Calculated properties

| compound | space group | system | method | remark | surface energy γ [J m-2] |
|---|---|---|---|---|---|
| tetradymite-type Hf₂PTe₂(0001) surface | - | - | r2SCAN+rVV10 | - | 0.18 |
| ordered Hg₀.₅Cd₀.₅Se(101) surface | I4̄2d | terminated by half a plane of Se, with Hg, Se and Cd beneath | r2SCAN+rVV10 | - | 0.47 |
| CaZnBi₂(101) surface | I4/mmm | - | r2SCAN | perhaps lowered by a distortion | 0.40 |
| Sr₂SbCl(0001) surface | R3̄m | - | r2SCAN | may be polar | 0.55 |